First-principles data

| crystal | symmetry | functional | result |
|---|---|---|---|
| YCl3 | C2/m | revTPSS | unit-cell volume 625.4 Å³; number of atoms in the cell 16 |
| Ca2CuZn3 | R-3m | SG4 | unit-cell volume (hexagonal axes, Z = 3) 336.1 Å³ |
| B3PN2 | Cmcm | rev-vdW-DF2 | unit-cell volume 264.9 Å³; number of formula units Z 4; volume per atom 11.04 Å³ |
| Pd2PtCoSi4 | Pm | PET-OMat-S (machine-learned potential) | unit-cell volume 114.2 Å³; number of formula units Z 1 |
| MoIr5Si4 | P4/mmm | DFT (r2SCAN) | unit-cell volume (Z = 1) 133.9 Å³ |
| InTh2H4 | I4/mcm | DFT (PBEsol) | unit-cell volume (Z = 4) 383.4 Å³ |
| Y6C2I7 | C2/m | r²SCAN+rVV10 | unit-cell volume (30 atoms) 878.7 Å³; volume per atom 29.29 Å³ |
| Ga2Ti5C3 | R-3m | DFT (r2SCAN) | unit-cell volume (hexagonal axes) 388.2 Å³; number of atoms in the cell 30 |
| InGa2SbTe6 | Cm | DFT (LDA) | unit-cell volume 590.9 Å³; number of formula units Z 2; volume per atom 29.54 Å³ |
| Nb2ZrPb3O9 | Cmmm | PET-OMat-S (machine-learned potential) | unit-cell volume (Z = 2) 425.0 Å³ |
| NaTl-type CdLi | - | DFT (PBEsol) | unit-cell volume 286.9 Å³; number of formula units Z 8; volume per atom 17.93 Å³ |
| As4Te3 | R-3m | DFT (r2SCAN) | unit-cell volume (hexagonal axes) 560.0 Å³; number of atoms in the cell 21; volume per atom 26.67 Å³ |
| BiNdNaI | P4/mmm | MACE-MPA-0 (machine-learned potential) | unit-cell volume (4 atoms) 139.2 Å³ |
| GaV3 | P63/mmc | DFT (LDA) | unit-cell volume (8 atoms) 103.3 Å³; volume per atom 12.91 Å³ |
| Al6Ag2NiRu | Amm2 | PET-OMat-S (machine-learned potential) | unit-cell volume 298.5 Å³; number of formula units Z 2; volume per atom 14.92 Å³ |
| Bi2SnHf6 | P-62c | DFT (r2SCAN) | unit-cell volume 410.2 Å³; number of formula units Z 2 |
| Pb2OF2 | P42/nmc | hybrid DFT (HSE06) | unit-cell volume (20 atoms) 397.2 Å³ |
| beta-HgS | F-43m | r²SCAN+D3(BJ) | unit-cell volume 206.1 Å³; number of atoms in the cell 8 |
| NiPtSi2 | Pmn21 | PET-OMAD-S (machine-learned potential) | unit-cell volume (8 atoms) 107.5 Å³ |
| MoHfBa2O6 | Fm-3m | rMS-RPBEl | unit-cell volume 561.6 Å³; number of atoms in the cell 40 |
| BiNaKSbSe4 | C2 | r²SCAN+rVV10 | unit-cell volume 463.0 Å³; number of formula units Z 2 |
| Co2IrVTa | Cmmm | DFT (r2SCAN) | unit-cell volume (Z = 4) 260.0 Å³ |
| V2HfCN2 | P3m1 | DFT (PBEsol) | unit-cell volume 57.69 Å³; number of formula units Z 1; volume per atom 9.616 Å³ |
| Au2PdIn | I-4m2 | SevenNet-0 (machine-learned potential) | unit-cell volume 144.3 Å³; number of formula units Z 2 |
| PtTl2F6 | Fm-3m | hybrid DFT (HSE06) | unit-cell volume 688.3 Å³; number of formula units Z 4 |
| AgLiPd2Zr2 | Amm2 | hybrid DFT (HSE06) | unit-cell volume 211.0 Å³; number of formula units Z 2; volume per atom 17.59 Å³ |
| ZrF2 | I4/mmm | DFT (LDA) | unit-cell volume (6 atoms) 71.53 Å³ |
| Mg3PCl3 | Pm-3m | DFT (r2SCAN) | unit-cell volume (Z = 1) 140.7 Å³ |
| Cd3Hg2S4Se | I-4m2 | Stillinger-Weber (force field) | unit-cell volume (20 atoms) 510.6 Å³; volume per atom 25.53 Å³ |
| SnSe2 | P-4m2 | r²SCAN+D3(BJ) | unit-cell volume 90.53 Å³; number of formula units Z 1 |
| Ba2HgAs2 | Cmc21 | PET-OMat-S (machine-learned potential) | unit-cell volume 673.6 Å³; number of formula units Z 4 |
| wurtzite BP | - | DFT (PBEsol) | unit-cell volume (4 atoms) 46.20 Å³ |